Computed values

Task: estimate the r²SCAN+rVV10 result for monoclinic Tl3NdPm2S6 (space group C2/m).
Answer: 6s orbital population per Tl atom (occupied states) 1.9, centroid of the occupied Tl 6s PDOS (E_VBM = 0) -4.48 eV, 6p orbital population per Tl atom (occupied states) 0.9, 5d orbital population per Nd atom (occupied states) 1.8, 5d orbital population per Pm atom (occupied states) 1.8 and 3p orbital population per S atom (occupied states) 4.7

Q: What does r2SCAN meta-GGA give for Ce2NiO2Se2 (space group P-4m2)?
A: The 5d orbital population per Ce atom (occupied states) is 1.4, the EF-referenced center of mass of the occupied Ce 5d partial DOS is -4.26 eV, the 4f orbital population per Ce atom (occupied states) is 1.1, the EF-referenced center of mass of the occupied Ce 4f partial DOS is -1.12 eV, the 3d orbital population per Ni atom (occupied states) is 8.8 and the EF-referenced center of mass of the occupied Ni 3d partial DOS is -1.88 eV.

Q: What does r2SCAN meta-GGA give for HfCoNiPt (space group Pmmm)?
A: The 5d orbital population per Pt atom (occupied states) is 8.9 and the EF-referenced center of mass of the occupied Pt 5d partial DOS is -4.41 eV.

Q: What does r2SCAN meta-GGA give for MnSn2 (space group I4/mcm)?
A: The 3d orbital population per Mn atom (occupied states) is 5.7, the EF-referenced center of mass of the occupied Mn 3d partial DOS is -2.81 eV, the 5s orbital population per Sn atom (occupied states) is 1.6, the EF-referenced center of mass of the occupied Sn 5s partial DOS is -7.03 eV, the 5p orbital population per Sn atom (occupied states) is 2.6 and the EF-referenced center of mass of the occupied Sn 5p partial DOS is -3.35 eV.

Task: estimate the r²SCAN+U result for Cs2V2O5 (space group C2/m).
Answer: 5p orbital population per Cs atom (occupied states) 5.9, centroid of the occupied Cs 5p PDOS (E_VBM = 0) -8.89 eV, 3d orbital population per V atom (occupied states) 3.0, centroid of the occupied V 3d PDOS (E_VBM = 0) -3.64 eV, 2p orbital population per O atom (occupied states) 5.0 and centroid of the occupied O 2p PDOS (E_VBM = 0) -3.96 eV

Task: estimate the r2SCAN meta-GGA result for trigonal V4Zn2CN (space group P-3m1).
Answer: 2p orbital population per N atom (occupied states) 4.1 and EF-referenced center of mass of the occupied N 2p partial DOS -6.63 eV

Task: estimate the r2SCAN meta-GGA result for triclinic Fr4PdSi2O7 (space group P-1).
Answer: 4d orbital population per Pd atom (occupied states) 8.6, centroid of the occupied Pd 4d PDOS (E_VBM = 0) -1.61 eV, 3p orbital population per Si atom (occupied states) 0.9, centroid of the occupied Si 3p PDOS (E_VBM = 0) -4.61 eV, 2p orbital population per O atom (occupied states) 5.2 and centroid of the occupied O 2p PDOS (E_VBM = 0) -2.88 eV

Q: What does r2SCAN meta-GGA give for tetragonal PdCu2Au (space group P4/mmm)?
A: The 4d orbital population per Pd atom (occupied states) is 9.5, the EF-referenced center of mass of the occupied Pd 4d partial DOS is -2.59 eV, the 3d orbital population per Cu atom (occupied states) is 9.8, the EF-referenced center of mass of the occupied Cu 3d partial DOS is -2.26 eV, the 5d orbital population per Au atom (occupied states) is 9.7 and the EF-referenced center of mass of the occupied Au 5d partial DOS is -4.73 eV.

Q: What does r²SCAN+rVV10 give for In4AsP3 (space group P-43m)?
A: The 5s orbital population per In atom (occupied states) is 1.0, the centroid of the occupied In 5s PDOS (E_VBM = 0) is -6.00 eV, the 5p orbital population per In atom (occupied states) is 1.7, the 4s orbital population per As atom (occupied states) is 1.5, the centroid of the occupied As 4s PDOS (E_VBM = 0) is -10.52 eV and the 4p orbital population per As atom (occupied states) is 3.8.

Q: What does r2SCAN meta-GGA give for orthorhombic HfZrAs2Se2 (space group Imm2)?
A: The 4p orbital population per Se atom (occupied states) is 4.5 and the EF-referenced center of mass of the occupied Se 4p partial DOS is -3.14 eV.

Q: What does r²SCAN+rVV10 give for monoclinic Tl3Pu2SnTe6 (space group C2/m)?
A: The 5s orbital population per Sn atom (occupied states) is 1.9, the EF-referenced center of mass of the occupied Sn 5s partial DOS is -5.45 eV, the 5p orbital population per Sn atom (occupied states) is 1.8, the 5s orbital population per Te atom (occupied states) is 1.7, the EF-referenced center of mass of the occupied Te 5s partial DOS is -10.61 eV and the 5p orbital population per Te atom (occupied states) is 4.3.

Q: What does r2SCAN meta-GGA give for orthorhombic Hf2CuN (space group Cmcm)?
A: The 5d orbital population per Hf atom (occupied states) is 2.8, the EF-referenced center of mass of the occupied Hf 5d partial DOS is -2.92 eV, the 3d orbital population per Cu atom (occupied states) is 9.6, the EF-referenced center of mass of the occupied Cu 3d partial DOS is -3.39 eV, the 2p orbital population per N atom (occupied states) is 4.0 and the EF-referenced center of mass of the occupied N 2p partial DOS is -5.64 eV.